Simulation summary

* KAsP2O8 in P-3: r2SCAN m*_DOS (electrons) 1.2 m_0, effective density of states at the conduction band edge at 300 K 3.5e+19 cm⁻³, E_CB2 − E_CB1 3.27 eV, mh* 3.3 m_0, density-of-states mass md* for holes 5.2 m_0, NV (300 K) 3e+20 cm⁻³
* CoP4O11 in P21/c, No. 14: r²SCAN+U m*_DOS (electrons) 19 m_0, effective density of states at the conduction band edge at 300 K 2.1e+21 cm⁻³, splitting between the lowest CB and the next like-spin CB 0.02 eV, density-of-states mass md* for holes 19 m_0, NV (300 K) 2.1e+21 cm⁻³, VB1–VB2 splitting in the spin channel of the VBM 0.00 eV
* K3Cr2P3S12 in P21/c, No. 14: r²SCAN+rVV10 m*_DOS (electrons) 12 m_0, effective density of states at the conduction band edge at 300 K 9.8e+20 cm⁻³, splitting between the lowest CB and the next like-spin CB 0.00 eV, mh* 34 m_0, density-of-states mass md* for holes 8.7 m_0, NV (300 K) 6.4e+20 cm⁻³
* NbVO4 in P2/c: r²SCAN+U m*_DOS (electrons) 6.2 m_0, effective density of states at the conduction band edge at 300 K 3.9e+20 cm⁻³, splitting between the lowest CB and the next like-spin CB 0.00 eV, mh* 6.6 m_0, density-of-states mass md* for holes 7.6 m_0, NV (300 K) 5.3e+20 cm⁻³
* Na3Th(CO3)4 in R32: r2SCAN m*_DOS (electrons) 22 m_0, effective density of states at the conduction band edge at 300 K 2.5e+21 cm⁻³, splitting between the lowest CB and the next like-spin CB 3.51 eV, separation between the spin-up and spin-down conduction band minima 3.58 eV, mh* 25 m_0, density-of-states mass md* for holes 17 m_0
* In2Se3 (indium selenide) in I41/amd, No. 141: r²SCAN+rVV10 m*_DOS (electrons) 0.11 m_0, effective density of states at the conduction band edge at 300 K 9.4e+17 cm⁻³, E_CB2 − E_CB1 0.58 eV, mh* 1.2 m_0, density-of-states mass md* for holes 3.5 m_0, NV (300 K) 1.7e+20 cm⁻³
* C14H12O2 in P-1, No. 2: r²SCAN+rVV10 m*_DOS (electrons) 4.8 m_0, effective density of states at the conduction band edge at 300 K 2.6e+20 cm⁻³, E_CB2 − E_CB1 0.02 eV, mh* 8.2 m_0, density-of-states mass md* for holes 6.9 m_0, NV (300 K) 4.6e+20 cm⁻³
* K2Al2H2O3 in C2/m, No. 12: r2SCAN m*_DOS (electrons) 1.4 m_0, effective density of states at the conduction band edge at 300 K 4.1e+19 cm⁻³, E_CB2 − E_CB1 0.25 eV, mh* 1.7 m_0, density-of-states mass md* for holes 1.6 m_0, NV (300 K) 5.2e+19 cm⁻³
* SrO in Pm-3m: r2SCAN m*_DOS (electrons) 1.1 m_0, effective density of states at the conduction band edge at 300 K 3e+19 cm⁻³, E_CB2 − E_CB1 0.00 eV, mh* 0.97 m_0, density-of-states mass md* for holes 3.0 m_0, NV (300 K) 1.3e+20 cm⁻³
* K2CuVCl6 (potassium copper vanadium chloride) in C2, No. 5: r²SCAN+U+rVV10 m*_DOS (electrons) 2.0 m_0, effective density of states at the conduction band edge at 300 K 7.2e+19 cm⁻³, splitting between the lowest CB and the next like-spin CB 1.37 eV, separation between the spin-up and spin-down conduction band minima 1.56 eV, mh* 5.8 m_0, density-of-states mass md* for holes 6.2 m_0
* C4H11NO2S in Pmn21: r²SCAN+rVV10 m*_DOS (electrons) 1.2 m_0, effective density of states at the conduction band edge at 300 K 3.3e+19 cm⁻³, E_CB2 − E_CB1 0.74 eV, mh* 1.7 m_0, density-of-states mass md* for holes 2.0 m_0, NV (300 K) 7.1e+19 cm⁻³
* K2PaTe3 (potassium protactinium telluride) in C2/m, No. 12: r²SCAN+rVV10 m*_DOS (electrons) 12 m_0, effective density of states at the conduction band edge at 300 K 1.1e+21 cm⁻³, splitting between the lowest CB and the next like-spin CB 0.00 eV, density-of-states mass md* for holes 29 m_0, NV (300 K) 3.9e+21 cm⁻³, VB1–VB2 splitting in the spin channel of the VBM 0.00 eV
* Ba2PbB6O12 in R-3c: r2SCAN m*_DOS (electrons) 3.7 m_0, effective density of states at the conduction band edge at 300 K 1.8e+20 cm⁻³, E_CB2 − E_CB1 0.11 eV, mh* 3.4 m_0, density-of-states mass md* for holes 3.0 m_0, NV (300 K) 1.3e+20 cm⁻³
* AgAlSeS in Cc, No. 9: r2SCAN m*_DOS (electrons) 0.21 m_0, effective density of states at the conduction band edge at 300 K 2.3e+18 cm⁻³, E_CB2 − E_CB1 0.81 eV, mh* 1.5 m_0, density-of-states mass md* for holes 2.4 m_0, NV (300 K) 9.2e+19 cm⁻³
* La5CuS8 (lanthanum copper sulfide) in I-4, No. 82: r2SCAN m*_DOS (electrons) 0.96 m_0, effective density of states at the conduction band edge at 300 K 2.3e+19 cm⁻³, E_CB2 − E_CB1 0.32 eV, mh* 2.0 m_0, density-of-states mass md* for holes 4.8 m_0, NV (300 K) 2.6e+20 cm⁻³
* In2WO4 (indium tungsten oxide) in P-3m1, No. 164: r²SCAN+U m*_DOS (electrons) 4.8 m_0, effective density of states at the conduction band edge at 300 K 2.6e+20 cm⁻³, E_CB2 − E_CB1 0.32 eV, mh* 0.95 m_0, density-of-states mass md* for holes 0.92 m_0, NV (300 K) 2.2e+19 cm⁻³
* TlRh(SO4)2 in C2/m: r2SCAN m*_DOS (electrons) 4.0 m_0, effective density of states at the conduction band edge at 300 K 2e+20 cm⁻³, E_CB2 − E_CB1 0.49 eV, mh* 2.7 m_0, density-of-states mass md* for holes 7.0 m_0, NV (300 K) 4.7e+20 cm⁻³
* NiMnTi2O6 in R3: r²SCAN+U m*_DOS (electrons) 20 m_0, effective density of states at the conduction band edge at 300 K 2.2e+21 cm⁻³, splitting between the lowest CB and the next like-spin CB 0.03 eV, mh* 11 m_0, density-of-states mass md* for holes 15 m_0, NV (300 K) 1.5e+21 cm⁻³
* CuAsS2 in Pna21, No. 33: r2SCAN m*_DOS (electrons) 0.69 m_0, effective density of states at the conduction band edge at 300 K 1.4e+19 cm⁻³, E_CB2 − E_CB1 0.48 eV, mh* 1.2 m_0, density-of-states mass md* for holes 1.8 m_0, NV (300 K) 5.9e+19 cm⁻³
* chalcopyrite ZnSnN2: r2SCAN m*_DOS (electrons) 0.057 m_0, effective density of states at the conduction band edge at 300 K 3.5e+17 cm⁻³, E_CB2 − E_CB1 2.76 eV, mh* 0.99 m_0, density-of-states mass md* for holes 2.6 m_0, NV (300 K) 1.1e+20 cm⁻³
* SrGa2TiO6 (strontium gallium titanium oxide) in C2/c, No. 15: r2SCAN m*_DOS (electrons) 2.1 m_0, effective density of states at the conduction band edge at 300 K 7.9e+19 cm⁻³, E_CB2 − E_CB1 0.15 eV, mh* 6.0 m_0, density-of-states mass md* for holes 10 m_0, NV (300 K) 8.4e+20 cm⁻³
* CsMgCoH6 (cesium magnesium cobalt hydride) in P312, No. 149: r2SCAN m*_DOS (electrons) 2.7 m_0, effective density of states at the conduction band edge at 300 K 1.1e+20 cm⁻³, E_CB2 − E_CB1 1.10 eV, mh* 41 m_0, density-of-states mass md* for holes 28 m_0, NV (300 K) 3.7e+21 cm⁻³
* BaAsH in P21/m, No. 11: r²SCAN+rVV10 m*_DOS (electrons) 0.81 m_0, effective density of states at the conduction band edge at 300 K 1.8e+19 cm⁻³, E_CB2 − E_CB1 0.00 eV, mh* 0.46 m_0, density-of-states mass md* for holes 0.71 m_0, NV (300 K) 1.5e+19 cm⁻³
* CsCuC2 (cesium copper carbide) in P42/mmc, No. 131: r2SCAN m*_DOS (electrons) 0.46 m_0, effective density of states at the conduction band edge at 300 K 7.9e+18 cm⁻³, E_CB2 − E_CB1 0.25 eV, mh* 1.3 m_0, density-of-states mass md* for holes 2.1 m_0, NV (300 K) 7.8e+19 cm⁻³
* YbCoGaO4 (ytterbium cobalt gallium oxide) in R3m, No. 160: r²SCAN+U m*_DOS (electrons) 21 m_0, effective density of states at the conduction band edge at 300 K 2.5e+21 cm⁻³, splitting between the lowest CB and the next like-spin CB 0.00 eV, mh* 10 m_0, density-of-states mass md* for holes 9.2 m_0, NV (300 K) 6.9e+20 cm⁻³
* Sr4Fe3MoO12 in P4/mmm: r²SCAN+U m*_DOS (electrons) 1.3 m_0, effective density of states at the conduction band edge at 300 K 3.8e+19 cm⁻³, splitting between the lowest CB and the next like-spin CB 1.45 eV, separation between the spin-up and spin-down conduction band minima 0.91 eV, mh* 0.85 m_0, density-of-states mass md* for holes 1.6 m_0
* Rb2TeBr2Cl4 in I4/m, No. 87: r²SCAN+rVV10 m*_DOS (electrons) 1.6 m_0, effective density of states at the conduction band edge at 300 K 5.2e+19 cm⁻³, E_CB2 − E_CB1 0.84 eV, mh* 1.4 m_0, density-of-states mass md* for holes 1.8 m_0, NV (300 K) 6.2e+19 cm⁻³
* RbPbCoCl5 in C2/c: r²SCAN+U+rVV10 m*_DOS (electrons) 10 m_0, effective density of states at the conduction band edge at 300 K 7.9e+20 cm⁻³, splitting between the lowest CB and the next like-spin CB 0.01 eV, mh* 2.2 m_0, density-of-states mass md* for holes 3.6 m_0, NV (300 K) 1.7e+20 cm⁻³
* GaSnBr3 (gallium tin bromide) in R3c, No. 161: r²SCAN+rVV10 m*_DOS (electrons) 3.8 m_0, effective density of states at the conduction band edge at 300 K 1.8e+20 cm⁻³, E_CB2 − E_CB1 0.00 eV, mh* 1.3 m_0, density-of-states mass md* for holes 1.5 m_0, NV (300 K) 4.7e+19 cm⁻³
* BaZnCl4 (barium zinc chloride) in Pbcn, No. 60: r²SCAN+rVV10 m*_DOS (electrons) 0.50 m_0, effective density of states at the conduction band edge at 300 K 8.8e+18 cm⁻³, E_CB2 − E_CB1 0.32 eV, mh* 2.8 m_0, density-of-states mass md* for holes 2.7 m_0, NV (300 K) 1.1e+20 cm⁻³
* K2InVBr6 (potassium indium vanadium bromide) in P-1, No. 2: r²SCAN+U+rVV10 m*_DOS (electrons) 5.3 m_0, effective density of states at the conduction band edge at 300 K 3.1e+20 cm⁻³, splitting between the lowest CB and the next like-spin CB 1.11 eV, mh* 0.53 m_0, density-of-states mass md* for holes 0.81 m_0, NV (300 K) 1.8e+19 cm⁻³
* CsAuPSeS2 in C2/m, No. 12: r²SCAN+rVV10 m*_DOS (electrons) 0.64 m_0, effective density of states at the conduction band edge at 300 K 1.3e+19 cm⁻³, E_CB2 − E_CB1 0.45 eV, mh* 1.2 m_0, density-of-states mass md* for holes 1.3 m_0, NV (300 K) 3.5e+19 cm⁻³